fluorite-type LaH₂ | DFT (LDA) | volume of the conventional unit cell (Z = 4): 171.8 Å³
tetragonal PbO (P4₂/mnm) | SevenNet-0 (machine-learned potential) | volume of the conventional unit cell: 158.4 Å³ | number of atoms in the cell: 8
trigonal CaZn₂Sb₂ (P3̄m1) | DFT-PBEsol | volume of the conventional unit cell (Z = 1): 123.7 Å³
ZrCl (R-3m) | PBE+D3(BJ) | volume of the conventional unit cell (hexagonal axes, 12 atoms): 266.1 Å³
Ni2TiSi (Pnma) | DFT (r2SCAN) | volume of the conventional unit cell (Z = 4): 198.4 Å³ | volume per atom: 12.40 Å³
monoclinic TiTa₂Nb₂ (C2/m) | mBEEF | volume of the conventional unit cell (10 atoms): 172.7 Å³ | volume per atom: 17.27 Å³
trigonal Na₂LiRhH₆ (P3̄m1) | DFT (r2SCAN) | volume of the conventional unit cell (Z = 1): 116.1 Å³
rhombohedral InAl₄AsSb₄ (R3m) | CHGNet 0.3.0 (machine-learned potential) | volume of the conventional unit cell (hexagonal axes): 885.2 Å³ | number of atoms in the cell: 30
Au | DFT-PBEsol | volume of the conventional unit cell: 67.99 Å³ | number of atoms in the cell: 4
La2AgAu3In4 (P-4m2) | DFT (r2SCAN) | volume of the conventional unit cell (10 atoms): 241.9 Å³ | volume per atom: 24.19 Å³
monoclinic CuAuCl₄ (C2/c) | optB86b-vdW | volume of the conventional unit cell (24 atoms): 608.6 Å³ | volume per atom: 25.36 Å³
tetragonal Au₄MnS₄ (I4̄2m) | hybrid DFT (HSE06) | volume of the conventional unit cell: 386.3 Å³ | number of atoms in the cell: 18 | volume per atom: 21.46 Å³